{"formula": "Ba2O6SnTi", "sg": "Fm-3m", "case": "potassium incorporated on the barium sublattice (KBa), defect formation energy minimized over growth conditions", "xc": "r2SCAN with HSE06 band edges", "remark": "further charges may be stable", "formation energy with the Fermi level at midgap [eV]": -0.11}
{"formula": "Sm(IO3)3 (samarium iodate)", "sg": "P2_1/c", "case": "yttrium incorporated on the samarium sublattice (YSm), in equilibrium with the host's decomposition products", "xc": "r2SCAN with HSE06 band edges", "remark": "further charges may be stable", "formation energy with the Fermi level at midgap [eV]": 0.05}
{"formula": "diamond cubic silicon", "sg": "Fd-3m", "case": "lithium at an interstitial site (Li_i), defect formation energy minimized over growth conditions", "xc": "r2SCAN with HSE06 band edges", "formation energy with the Fermi level at midgap [eV]": 0.36}
{"formula": "wollastonite-type calcium metagermanate", "case": "chlorine incorporated on the oxygen sublattice (ClO), 2i site at (0.23, 0.64, 0.54), under the growth conditions most favorable for the defect", "xc": "r2SCAN with HSE06 band edges", "formation energy with the Fermi level at midgap [eV]": 1.01}
{"formula": "ordered Hf0.5Zr0.5O2", "sg": "Cmmm", "case": "titanium incorporated on the zirconium sublattice (TiZr), defect formation energy minimized over growth conditions", "xc": "r2SCAN with HSE06 band edges", "formation energy with the Fermi level at midgap [eV]": 0.32}
{"formula": "Bi3InSe8Sn2", "sg": "C2/m", "case": "antimony incorporated on the tin sublattice (SbSn), defect formation energy minimized over growth conditions", "xc": "r2SCAN+rVV10 with HSE06 band edges", "formation energy with the Fermi level at midgap [eV]": -0.17}
{"formula": "LaOS", "sg": "Cmce", "case": "nitrogen incorporated on the oxygen sublattice (NO), defect formation energy minimized over growth conditions", "xc": "r2SCAN with HSE06 band edges", "remark": "further charges may be stable", "formation energy with the Fermi level at midgap [eV]": 2.71}
{"formula": "CF2Sc2", "sg": "P-3m1", "case": "phosphorus incorporated on the carbon sublattice (PC), defect formation energy minimized over growth conditions", "xc": "r2SCAN+rVV10 with HSE06 band edges", "remark": "further charges may be stable", "formation energy with the Fermi level at midgap [eV]": 1.11}
{"formula": "MgCdTe2", "sg": "P3m1", "case": "Cd on Mg's site, in the growth that favours it most", "xc": "r2SCAN+rVV10 with HSE06 band edges", "formation energy with the Fermi level at midgap [eV]": 0.01}
{"formula": "ordered ZnSiAs0.5P1.5", "sg": "C2", "case": "phosphorus antisite on the arsenic site (PAs), defect formation energy minimized over growth conditions", "xc": "r2SCAN with HSE06 band edges", "formation energy with the Fermi level at midgap [eV]": -0.03}
{"formula": "AlN (aluminum nitride)", "sg": "Fm-3m", "case": "aluminum vacancy (VAl), defect formation energy minimized over growth conditions", "xc": "r2SCAN with HSE06 band edges", "remark": "further charges may be stable", "formation energy with the Fermi level at midgap [eV]": 0.36}
{"formula": "pseudocubic P4Si3", "sg": "P-43m", "case": "carbon incorporated on the phosphorus sublattice (CP), defect formation energy minimized over growth conditions", "xc": "r2SCAN with HSE06 band edges", "formation energy with the Fermi level at midgap [eV]": 2.08}